Calculated properties

crystal & symmetry & method & remark & result & lab value \\
\hline
Pd₂Rb₃KO₄ & No. 8 & r²SCAN & - & mean clamped-ion dielectric constant 4.192; polarization-averaged long-wavelength refractive index 2.047 & - \\
orthorhombic Be$_{2}$Cd$_{2}$STe$_{3}$ & Pmm2, orthorhombic & GGA-PBEsol & doubtful & mean clamped-ion dielectric constant 7.955; average lattice thermal conductivity at 300 K 3.363 W/mK; isotropic average of the lattice thermal conductivity tensor at 300 K in the absence of isotopic disorder 3.452 W/mK; polarization-averaged long-wavelength refractive index 2.820 & - \\
rhombohedral K$_{3}$AuSe$_{2}$ & R$\bar{3}$c, rhombohedral & GGA-PBEsol & - & mean clamped-ion dielectric constant 3.877; polarization-averaged long-wavelength refractive index 1.969; double refraction (n$_{e}$ − n$_{o}$) 0.425 & - \\
As2O3 & P31c & r2SCAN+D3(BJ) & - & mean clamped-ion dielectric constant 4.016; polarization-averaged long-wavelength refractive index 2.004; double refraction (n$_{e}$ − n$_{o}$) 0.276 & As2O3 (claudetite): refractive index = 1.92 (at 589 nm, anisotropic crystal); As2O3 (claudetite, P21/c): size of the birefringence = 0.14 (greatest minus least index) \\